Computed values

formula & system & method & remark & result \\
\hline
glassy Si$_{0.4}$N$_{0.4}$O$_{0.2}$ & Au$_\text{i}$, mean over sites & HSE & this method missed its lab check in oxides; a learned potential made the glass; only 1 of 6 sites gave a value & E$_{vert}$(+1→+2) referenced to the valence band maximum -1.51 eV; energy separation from the vertical +1 → +2 level up to the conduction band edge 5.75 eV \\
glassy O$_{0.6}$Al$_{0.4}$ & Os$_\text{Al}$, mean over sites & HSE & this method missed its lab check; a learned potential made the glass & E$_{vert}$(+1→0) referenced to the valence band maximum 4.33 eV; energy separation from the vertical +1 → 0 level up to the conduction band edge 1.13 eV; E$_{vert}$(0→+1) referenced to the valence band maximum 1.57 eV; energy separation from the vertical 0 → +1 level up to the conduction band edge 3.89 eV; E$_{vert}$(-1→0) referenced to the valence band maximum 2.43 eV; energy separation from the vertical -1 → 0 level up to the conduction band edge 3.03 eV \\